r²SCAN predicts that Co3Ga2Sn2 in #166 has an electronic DOS in a window of about ±0.2 eV centered on the Fermi energy of 0.330 states/eV per atom.
r²SCAN gives the (010) surface plane of Y3Mg2Pd3 in #63 a work function Φ of 3.34 eV.
r²SCAN predicts that the (001) surface plane of KAsO3 in #19 (outermost layer O, subsurface K, from the bulk band edges) has a CBM depth below vacuum of 2.84 eV.
r²SCAN predicts that amorphous Si0.58B0.42O1.79 (remark: a learned potential made the glass) has a dielectric constant κ (static) of 3.722.